Simulation summary

DFT-PBEsol predicts that Lu2AgSn (Fm-3m) has a single-crystal elastic constant C44 of 44.00 GPa, a Drude ħω_p (rms average over x, y and z) of 3.665 eV, a ρ$_{0λ}$ averaged over transport directions of 14.03 10⁻¹⁶ Ω m² and a Poisson's ratio (Voigt–Reuss–Hill average) of 0.376.

PET-OMat-S (machine-learned potential) predicts that Nb$_3$Ru$_4$Cu (I4/mmm) has a single-crystal elastic constant C44 of 87.94 GPa, a Poisson's ratio (Voigt–Reuss–Hill average) of 0.344, a longitudinal wave velocity of the polycrystalline aggregate of 5.612 km/s, a polycrystalline transverse sound velocity of 2.739 km/s and an elastic-constant Debye temperature T$_D$ of 368.4 K.

PET-OMat-S (machine-learned potential) gives Ta$_5$C$_3$As$_2$ (R-3m) a single-crystal elastic constant C44 of 169.5 GPa, a Poisson's ratio (Voigt–Reuss–Hill average) of 0.258, a longitudinal wave velocity of the polycrystalline aggregate of 5.524 km/s, a polycrystalline transverse sound velocity of 3.154 km/s and an elastic-constant Debye temperature T$_D$ of 435.9 K.

PET-MAD-S 1.6 (machine-learned potential) gives RaSnCl$_6$ (R-3) a single-crystal elastic constant C44 of 12.49 GPa, a maximum zone-centre phonon frequency ω$_{max}$ of the modelled cell of 288.5 cm^-1, a Poisson's ratio (Voigt–Reuss–Hill average) of 0.272, a longitudinal wave velocity of the polycrystalline aggregate of 2.859 km/s, a polycrystalline transverse sound velocity of 1.601 km/s and an elastic-constant Debye temperature T$_D$ of 175.3 K.

rVV10 predicts that TiWS$_2$Te$_2$ (P-6m2) has a single-crystal elastic constant C44 of 9.78 GPa, a largest local magnetic moment (spin contribution) of 0.177 μ_B and a Poisson's ratio (Voigt–Reuss–Hill average) of 0.285.

DFT-PBEsol predicts that Hg2AgInSe4 (I-42m) has a single-crystal elastic constant C44 of 21.27 GPa, a Poisson's ratio (Voigt–Reuss–Hill average) of 0.375, a longitudinal wave velocity of the polycrystalline aggregate of 3.218 km/s, a polycrystalline transverse sound velocity of 1.439 km/s and an elastic-constant Debye temperature T$_D$ of 159.0 K.

PET-OMAD-S (machine-learned potential) gives MgZn2SeTe2 (P3m1) a single-crystal elastic constant C44 of 15.95 GPa, a Poisson's ratio (Voigt–Reuss–Hill average) of 0.321, a longitudinal wave velocity of the polycrystalline aggregate of 3.814 km/s, a polycrystalline transverse sound velocity of 1.960 km/s and an elastic-constant Debye temperature T$_D$ of 216.2 K.

DFT-HSE06 gives HfAuCuZn (F-43m) a single-crystal elastic constant C44 of 58.84 GPa and a Poisson's ratio (Voigt–Reuss–Hill average) of 0.391.

PET-OMat-S (machine-learned potential) gives Zn5In2S8 (I-4m2) a single-crystal elastic constant C44 of 36.17 GPa, a Poisson's ratio (Voigt–Reuss–Hill average) of 0.283, a longitudinal wave velocity of the polycrystalline aggregate of 4.615 km/s, a polycrystalline transverse sound velocity of 2.538 km/s and an elastic-constant Debye temperature T$_D$ of 299.3 K.

PET-OMAD-S (machine-learned potential) gives Ga$_2$AlBSb$_4$ (I-42m) a single-crystal elastic constant C44 of 41.41 GPa, a Poisson's ratio (Voigt–Reuss–Hill average) of 0.274, a calculated Vickers hardness (empirical relation) of 4.626 GPa, a longitudinal wave velocity of the polycrystalline aggregate of 4.271 km/s, a polycrystalline transverse sound velocity of 2.381 km/s and an elastic-constant Debye temperature T$_D$ of 268.1 K.

MACE-MPA-0 (machine-learned potential) gives NiCu$_6$Zn (P4/mmm) a single-crystal elastic constant C44 of 83.44 GPa, a Poisson's ratio (Voigt–Reuss–Hill average) of 0.332, a longitudinal wave velocity of the polycrystalline aggregate of 4.732 km/s, a polycrystalline transverse sound velocity of 2.373 km/s and an elastic-constant Debye temperature T$_D$ of 345.7 K.

PET-OMat-S (machine-learned potential) gives intermetallic MgSnBi₂ (P4/mmm) a single-crystal elastic constant C44 of 8.84 GPa, a Poisson's ratio (Voigt–Reuss–Hill average) of 0.398, a longitudinal wave velocity of the polycrystalline aggregate of 2.672 km/s, a polycrystalline transverse sound velocity of 1.102 km/s and an elastic-constant Debye temperature T$_D$ of 121.4 K.

SevenNet-l3i5 (machine-learned potential) predicts that Hf$_2$TiSiC$_4$ (P3m1) has a single-crystal elastic constant C44 of 36.29 GPa, a Poisson's ratio (Voigt–Reuss–Hill average) of 0.389, a longitudinal wave velocity of the polycrystalline aggregate of 5.250 km/s, a polycrystalline transverse sound velocity of 2.241 km/s and an elastic-constant Debye temperature T$_D$ of 314.3 K.

PET-OMat-S (machine-learned potential) predicts that Mg$_2$AuZn$_3$ (R-3m) has a single-crystal elastic constant C44 of 35.09 GPa, a Poisson's ratio (Voigt–Reuss–Hill average) of 0.296, a longitudinal wave velocity of the polycrystalline aggregate of 4.134 km/s, a polycrystalline transverse sound velocity of 2.227 km/s and an elastic-constant Debye temperature T$_D$ of 286.6 K.

PET-OMat-S (machine-learned potential) predicts that TaIrAl (I4mm) has a single-crystal elastic constant C44 of 129.9 GPa, a Poisson's ratio (Voigt–Reuss–Hill average) of 0.301, a longitudinal wave velocity of the polycrystalline aggregate of 4.755 km/s, a polycrystalline transverse sound velocity of 2.539 km/s and an elastic-constant Debye temperature T$_D$ of 338.9 K.

PET-OMAD-S (machine-learned potential) predicts that Sc$_4$SnC$_2$Sb (P-6m2) has a single-crystal elastic constant C44 of 53.00 GPa, a Poisson's ratio (Voigt–Reuss–Hill average) of 0.246, a longitudinal wave velocity of the polycrystalline aggregate of 5.627 km/s, a polycrystalline transverse sound velocity of 3.267 km/s and an elastic-constant Debye temperature T$_D$ of 414.6 K.

MACE-MPA-0 (machine-learned potential) gives Al6Sn5 (R-3c) a single-crystal elastic constant C44 of 7.58 GPa, a Poisson's ratio (Voigt–Reuss–Hill average) of 0.398, a longitudinal wave velocity of the polycrystalline aggregate of 3.762 km/s, a polycrystalline transverse sound velocity of 1.547 km/s and an elastic-constant Debye temperature T$_D$ of 176.4 K.

DFT-PBEsol gives mercury sulfide (HgS) (R3m) a single-crystal elastic constant C44 of 13.35 GPa, a Poisson's ratio (Voigt–Reuss–Hill average) of 0.380, a longitudinal wave velocity of the polycrystalline aggregate of 3.261 km/s, a polycrystalline transverse sound velocity of 1.437 km/s and an elastic-constant Debye temperature T$_D$ of 164.3 K. Measurements on HgS (cinnabar, P3121) find a longitudinal speed of sound of 2.4 km/s and a transverse speed of sound of 1.27 km/s. Measurements on HgS (phase not stated) find a Debye temperature of 152 K (calorimetric, extrapolated to 0 K).